Calculated properties

compound	symmetry	method	unit cell volume [Å³]	number of formula units Z	volume per atom [Å³]
tetragonal Hf$_2$Fe$_2$RhPdAl$_2$	P$\bar{4}$m2	PET-OMat-S (machine-learned potential)	118.6	1	14.82
hexagonal YPt$_2$Al$_3$ intermetallic	P6/mmm	HSE06	104.5	1	17.41